Calculated properties

Ca3Ni2Zn9 (Immm, #71) was studied in DFT-r2SCAN, where its cell volume (28 atoms) equals 484.1 Å³.
K2CuSbBr6 (Fm-3m) was studied in MACE-MPA-0 (machine-learned potential), where its cell volume (Z = 4) equals 1321 Å³.
Within r²SCAN+rVV10, IrAl31Sb8As24 (R3m, #160) is found to have a cell volume (hexagonal axes, 192 atoms) of 4646 Å³ and a volume per atom of 24.20 Å³.
Within MACE-MPA-0 (machine-learned potential), Si2MoVN4 (P3m1, #156) is found to have a cell volume (Z = 1) of 82.94 Å³.